First-principles data

half-Heusler MnPtSn in #216 by PBE → magnetic moment 3.68 μB per formula unit
L12 Fe<sub>3</sub>Pt by r2SCAN → magnetic moment 9.31 μB per formula unit